Simulation summary

Crystal  Symmetry  Case  Theory  Remark  Result
MgZrRh2  Fm-3m, cubic  (331) slab  r2SCAN  -  surface energy 2.1 J/m^2
RhPd2Sn  P4/mmm, tetragonal  -  WC  -  computed band-gap energy 0.0 eV
Tl3Ho2ScSe6  C2/m, monoclinic  -  r2SCAN+rVV10 shifted to the HSE06 gap  -  long-wavelength refractive index 2.79; ε_inf 7.81; refractive index at 589 nm 3.09; long-wavelength refractive-index anisotropy 0.122; birefringence Δn at 589 nm 0.179; absorption threshold for vertical transitions at α = 1 μm⁻¹ 2.57 eV
C6H4Br2ClN  P21/c, monoclinic  -  r2SCAN+rVV10  -  ΔE(VB1–VB2) 0.00 eV
Cs2PdCdH6  Fm-3m, cubic  -  r2SCAN  -  formation energy relative to the convex hull 79 meV/atom; E_coh 2.24 eV per atom; D_calc 4.45 g/cm^3
ordered PtSe1.2Te0.8  P-1, triclinic  neutral platinum-on-tellurium antisite defect (Pt_{Te}) (site 1 of 2), 30-atom supercell, referenced to the pure elements  SevenNet-0 (machine-learned potential)  doubtful: it includes the strain energy of another functional's geometry  ΔE_f 1.6 eV
CrB-type VB  Cmcm  -2.4% uniaxial strain along [010]  PBEsol  -  near-Fermi-level density of states (DOS, window half-width ≈ 0.2 eV) 0.289 states/eV per atom; average Fermi velocity 3.959 10⁵ m/s; strain energy 10.94 meV/atom; uniaxial stress (+ tensile, − compressive) -16.84 GPa
K3SbS4  I-43m, cubic  -  r2SCAN+rVV10  -  ΔE(VB1–VB2) 0.00 eV